{"formula": "ZnInGaO4 (IGZO)", "sg": "#160", "case": "interstitial F atom (F_i)", "xc": "DD-RSH-CAM", "remark": "further charges may be stable", "ZPL position for electron capture by a center of charge 0 [eV]": 2.15, "Franck-Condon shift dFC for capture of an electron by a center of charge 0 [eV]": 2.55}
{"formula": "pyrite-type platinum diantimonide", "sg": "#205", "xc": "rVV10", "isotropic shear modulus [GPa]": 50.4, "E_iso [GPa]": 128, "isotropic Poisson ratio ν": 0.274, "elastic stiffness constant C11 [GPa]": 191, "elastic stiffness constant C12 [GPa]": 46.7, "elastic stiffness constant C13 [GPa]": 46.7, "observed": "C11 = 260 GPa (pyrite, single crystal, 298 K, ultrasonic pulse-echo), C12 = 68 GPa (pyrite, single crystal, 298 K, ultrasonic pulse-echo)"}